Computed values

BiSF (space group Pnma, no. 62), free holes by HSE06 + SOC → Seebeck coefficient S at T = 300 K and doping concentration 1e+18 cm⁻³ 689 uV/K, Seebeck coefficient S at T = 300 K and doping concentration 1e+19 cm⁻³ 491 uV/K, Seebeck coefficient S at T = 300 K and doping concentration 1e+20 cm⁻³ 297 uV/K, Seebeck coefficient S at T = 300 K and doping concentration 1e+21 cm⁻³ 126 uV/K